{"formula": "FePS", "sg": "P2_1/c", "experiment": "density 4.84 g/cm³ (arsenopyrite type, 298 K, X-ray density)", "xc": "DFT-r2SCAN", "G [GPa]": 150, "Young modulus [GPa]": 349, "ν": 0.16, "volumetric mass density [g/cm3]": 5.06, "bulk modulus [GPa]": 169, "universal anisotropic index": 0.26}
{"formula": "intermetallic TiCuAuZn", "sg": "F-43m", "xc": "DFT-r2SCAN", "G [GPa]": 28.1, "Young modulus [GPa]": 79.2, "ν": 0.41, "volumetric mass density [g/cm3]": 10.6, "bulk modulus [GPa]": 148, "universal anisotropic index": 20}
{"formula": "CaSiF6·2H2O", "sg": "P2_1/c", "xc": "DFT-r2SCAN", "G [GPa]": 23.0, "Young modulus [GPa]": 58.8, "ν": 0.28, "volumetric mass density [g/cm3]": 2.70, "bulk modulus [GPa]": 43.8, "universal anisotropic index": 0.27}
{"formula": "lanthanum nickel gallium silicide (La2NiGaSi2)", "sg": "Imm2", "xc": "DFT-r2SCAN", "G [GPa]": 50.2, "Young modulus [GPa]": 127, "ν": 0.26, "volumetric mass density [g/cm3]": 5.94, "bulk modulus [GPa]": 89.1, "universal anisotropic index": 0.21}